{"formula": "monoclinic FeAs4", "sg": "No. 12", "xc": "r2SCAN meta-GGA", "Cv (T = 50 K) [J/(mol K)]": 21.0, "Cv (T = 100 K) [J/(mol K)]": 64.0, "Cv (T = 200 K) [J/(mol K)]": 102.5, "Cv (T = 298 K) [J/(mol K)]": 114.0, "Cv (T = 600 K) [J/(mol K)]": 122.0, "Cv (T = 1000 K) [J/(mol K)]": 123.5}
{"formula": "rhombohedral V3N2", "sg": "No. 167", "case": "(0001)-oriented surface, 4.7 Å film", "xc": "PBEsol+DMFT", "γ_el [mJ/(mol K²)]": 20.200}